Computed values

compound & symmetry & system & theory & remark & ΔH$_{f}$ [eV atom⁻¹] & experimental value \\
\hline
Ag$_{2}$PSe$_{4}$ & I$\bar{4}$2m, no. 121 & - & MS1 & doubtful: it includes the strain energy of another functional's geometry & -0.03 & - \\
Sc$_{3}$RhSi$_{3}$ & Pnma, no. 62 & - & DFT-PBEsol & - & -1.03 & - \\
Tl$_{2}$Ag$_{2}$HfTe$_{4}$ & C2/m, no. 12 & - & r2SCAN+rVV10 & - & -0.48 & - \\
Ca3NiSn4 & Pmmn & - & DFT-r2SCAN & - & -0.49 & - \\
CdGaF6 & R-3 & - & r2SCAN+SOC & - & -2.26 & - \\
InGeAsSe & R3m, no. 160 & - & HSE06+D3 & - & -0.26 & - \\
PbRuO$_{3}$ & P6$_{3}$/mmc, no. 194 & - & DFT-r2SCAN & - & -1.10 & - \\
Ga$_{5}$As$_{2}$P$_{3}$ & I$\bar{4}$m2, no. 119 & - & DFT (LDA) & doubtful: it includes the strain energy of another functional's geometry & -0.36 & - \\
ZnCuSn$_{2}$P$_{3}$Sb & P1, no. 1 & - & DFT-r2SCAN & - & -0.10 & - \\
Pb2MoWO8 & I-4 & - & RPA@r2SCAN & - & -1.92 & - \\
TaW$_{3}$B$_{4}$ & Pmm2, no. 25 & - & DFT-r2SCAN & - & -0.50 & - \\
Ca$_{3}$Pa$_{2}$PuP$_{6}$ & C2/m, no. 12 & - & DFT-r2SCAN & - & -1.48 & - \\
La$_{4}$AuBr$_{5}$ & C2/m, no. 12 & - & r2SCAN+rVV10 & - & -1.71 & - \\
Ba$_{4}$Mg$_{3}$Cd & Im$\bar{3}$m, no. 229 & - & DFT-r2SCAN & - & -0.12 & - \\
WFe$_{4}$ & I4/mmm, no. 139 & - & TM & - & 0.04 & - \\
SrRhPdAl5 & Imm2 & - & DFT-r2SCAN & - & -0.68 & - \\
TiAu$_{3}$ & Pmmn, no. 59 & - & r2SCAN+rVV10 & doubtful: it includes the strain energy of another functional's geometry & -0.36 & - \\
Hf2ZrAu & P4/mmm & - & DFT-r2SCAN & - & -0.29 & - \\
Cs$_{3}$Tl$_{2}$Br$_{7}$ & I4/mmm, no. 139 & - & r2SCAN+rVV10 & - & -1.40 & - \\
Ca2RuO5 & P-1 & - & DFT-r2SCAN & - & -2.11 & - \\
Mn & Cmcm & - & DFT-r2SCAN & - & 0.08 & Mn (β, P4332): formation enthalpy 2 kJ/mol (298 K) \\
BaSrPd$_{2}$Ge$_{6}$ & Amm2, no. 38 & - & DFT-HSE06 & - & -0.60 & - \\
La$_{2}$Co$_{2}$Ag & Cmmm, no. 65 & - & DFT-r2SCAN & - & -0.09 & - \\
Ba$_{3}$Rh$_{2}$ZrO$_{9}$ & P6$_{3}$/mmc, no. 194 & - & DFT-r2SCAN & - & -2.47 & - \\
Zr2HfNbSe8 & C2/m & - & vdW-DF & - & -1.28 & - \\
monoclinic wolframite scandium orthoniobate & - & - & DFT (LDA) & - & -3.50 & - \\
Sc6Ni5Ga & Cmmm & - & DFT-r2SCAN & - & -0.49 & - \\
NiSn2P3 & Cm & - & DFT (LDA) & - & -0.14 & - \\
LiMgSc$_{5}$V$_{2}$N$_{8}$ & R3m, no. 160 & - & DFT-r2SCAN & - & -1.65 & - \\
RaHgAs$_{2}$O$_{7}$ & P$\bar{1}$, no. 2 & - & DFT-r2SCAN & - & -1.64 & - \\
Bi$_{2}$CdS$_{4}$ & C2/m, no. 12 & no spin & r2SCAN+rVV10 & - & -0.55 & - \\
VFeZn & I4mm, no. 107 & - & DFT-r2SCAN & - & -0.04 & - \\